{"compound": "BSi2Sb", "space_group": "I-42d", "method": "DFT (PBEsol)", "remark": "without LO-TO splitting", "maximum zone-center phonon frequency (no LO-TO splitting) [1/cm]": 703}
{"compound": "wurtzite GaN", "space_group": "P63mc", "system": "vacancy of Ga next to interstitial F", "method": "DFT (r2SCAN)", "remark": "v_Ga–F_i(-4) may not be converged; v_Ga–F_i can rearrange into a lower defect", "metastable charge-state transition level (-4/-3) referenced to the VBM [eV]": 2.45}
{"compound": "Ag2SnTe2S", "space_group": "Cmc21", "system": "Te vacancy (V_Te), in the growth that favours it most", "method": "r²SCAN+rVV10 with HSE06 band edges", "remark": "further charges may be stable", "formation energy in the 0 charge state with the Fermi level at the valence band maximum [eV]": 0.87}
{"compound": "Sc3As2Se", "space_group": "Immm", "method": "r²SCAN+rVV10", "elongation of the equilibrium morphology": 1, "equilibrium crystal shape (ECS) flatness": 1.008, "Wulff-shape surface energy Σγ_hkl A_hkl/ΣA_hkl [J m⁻²]": 0.86, "formation energy of a 5 nm nanoparticle [eV/atom]": -1.588, "sphericity (Wulff construction)": 0.81}
{"compound": "Hf3AlO", "space_group": "Cmcm", "method": "DFT (r2SCAN)", "absorption cross section per unit volume of a small sphere in water from 400 to 700 nm [μm²/μm³]": 16, "absorption cross section per unit volume of a small sphere in water from 700 to 1350 nm [μm²/μm³]": 6.8}
{"compound": "Na3Pu3SnSe8", "space_group": "R-3m", "method": "r²SCAN+rVV10", "nearest-neighbour Sn–Se distance [Å]": 2.77, "nearest-neighbour Pu–Se distance [Å]": 2.90, "nearest-neighbour Na–Se distance [Å]": 3.00}
{"compound": "FePdMn2N", "space_group": "P4/mmm", "method": "DFT (PBEsol)", "V/N [Å³ per atom]": 11.2}
{"compound": "Ca3Cu2Br8", "space_group": "C2/m", "method": "r²SCAN+rVV10", "in-plane m_e* [m_e]": 0.50, "m_e* (DOS) [m_e]": 0.55, "effective DOS N_c (T = 300 K) [cm^-3]": 1e+19, "energy of the next conduction band above the lowest one [eV]": 0.72, "effective mass of holes [m_e]": 22, "hole mass m_h along the layers [m_e]": 21}